tetragonal Fe7Pt intermetallic in I4/mmm by SevenNet-0 (machine-learned potential) -> Voigt–Reuss–Hill shear modulus 36.82 GPa, aggregate Young's modulus Y (VRH) 104.2 GPa, second-order elastic constant C11 279.7 GPa, second-order elastic constant C12 140.2 GPa, second-order elastic constant C13 195.4 GPa, second-order elastic constant C33 221.0 GPa